Calculated properties

compound & symmetry & functional & result \\
\hline
CuO & Fm-3m & SevenNet-l3i5 (machine-learned potential) & unit cell volume (Z = 4) 76.06 Å³; volume per atom 9.508 Å³ \\
lithium tetrahydridogallate & Cmcm & r2SCAN+rVV10 & volume of the conventional unit cell (24 atoms) 249.4 Å³ \\
Sr4PBiS & I4mm & HSE06 & volume of the conventional unit cell (Z = 2) 494.0 Å³ \\
ZrSnGeSi$_3$N$_8$ & R3m & PET-OMAD-S (machine-learned potential) & unit cell volume (hexagonal axes, 42 atoms) 430.7 Å³ \\